| Crystal | Symmetry | Method | Result |
|---|---|---|---|
| rhombohedral Cr2S3 | - | r2SCAN+rVV10 | cell volume (hexagonal axes, Z = 6) 507.9 Å³ |
| InP | - | AM05 | cell volume 207.6 Å³; number of atoms in the cell 8; volume per atom 25.95 Å³ |
| cubic Pb2SnTiS6 | Fm-3m | DFT-LDA | cell volume (40 atoms) 891.8 Å³; volume per atom 22.29 Å³ |
| In4AlN4Sb | R3m | PET-MAD-S 1.6 (machine-learned potential) | cell volume (hexagonal axes) 529.2 Å³; number of atoms in the cell 30 |
| cubic BaPaO3 | Pm-3m | DFT (PBEsol) | cell volume 87.55 Å³; number of atoms in the cell 5 |
| tetragonal Ti2ZnGa | P4/mmm | HSEsol | cell volume 59.90 Å³; number of formula units Z 1 |
| tetragonal TiNF | P4/nmm | r2SCAN+rVV10 | cell volume (Z = 2) 68.34 Å³ |
| orthorhombic Mn5Sc2O8 | Cmmm | hybrid DFT (HSE06) | cell volume 346.5 Å³; number of formula units Z 2; volume per atom 11.55 Å³ |